PBEsol on HSE06 bands + SOC gives mobile holes (h⁺) in Al2AsSb (P-4m2) a conductivity effective mass along a at 300 K of 0.33 mₑ and an inertial (conductivity) effective mass parallel to c at 300 K of 0.56 mₑ.